Computed values

BaCaBiF (space group #129) was studied in GGA-PBEsol, where its effective mass of electrons equals 0.72 m₀.